{"formula": "Ba2PbF6", "sg": "Immm", "case": "(001) surface, 12.8 Å film", "xc": "HISS", "theoretical band gap [eV]": 6.3}
{"formula": "RaAt2", "sg": "Fm-3m", "xc": "HSE", "theoretical band gap [eV]": 3.4}
{"formula": "trigonal DyFe2O6", "sg": "P-31m", "xc": "HISS", "theoretical band gap [eV]": 0.0}
{"formula": "monoclinic TlCrSnS4", "sg": "Pm", "xc": "HSE", "theoretical band gap [eV]": 1.2}
{"formula": "TlVF8", "sg": "Amm2", "case": "-1% uniaxial strain along [001]", "xc": "M06-SX", "theoretical band gap [eV]": 3.8}
{"formula": "rhombohedral HgCd3Zn4Te8", "sg": "R3m", "xc": "DD-r2SCANH", "theoretical band gap [eV]": 1.3}
{"formula": "orthorhombic FeNiPd3Au", "sg": "Pmmm", "case": "1 + 1 superlattice", "xc": "PBEsol+DMFT", "theoretical band gap [eV]": 0.0}
{"formula": "Pd7Pt2", "sg": "P-31m", "xc": "HSE", "theoretical band gap [eV]": 0.0}
{"formula": "orthorhombic BeZnSeTe", "sg": "Pmm2", "case": "-2% biaxial strain in the (010) plane", "xc": "DD-r2SCANH+SOC", "theoretical band gap [eV]": 2.3}
{"formula": "KScMo2O8", "sg": "P-3m1", "xc": "GW (G0W0@r2SCAN)", "theoretical band gap [eV]": 6.3}
{"formula": "hexagonal Mg3PdAl3Ge2", "sg": "P-62m", "xc": "WC", "theoretical band gap [eV]": 0.0}
{"formula": "orthorhombic Sc2S2Se", "sg": "Immm", "xc": "HSE", "theoretical band gap [eV]": 2.1}
{"formula": "RaCmF5", "sg": "C2/c", "xc": "HSE", "theoretical band gap [eV]": 6.9}
{"formula": "orthorhombic Cs2HfO3", "sg": "Cmcm", "xc": "G0W0 with spin-orbit coupling", "theoretical band gap [eV]": 6.2}